FeB (space group Cmcm) / PBEsol / unit-cell volume 61.79 Å³ / number of formula units Z 4 / volume per atom 7.724 Å³
Hg3AsS4Cl (space group P63mc) / r2SCAN+rVV10 / volume of the unit cell 433.8 Å³ / number of atoms in the cell 18